Simulation summary

compound  space group  theory  avg. NN distance at the S site (4 neighbors) [angstrom]
IrSnS  P21/c, #14  DFT (r2SCAN)  2.438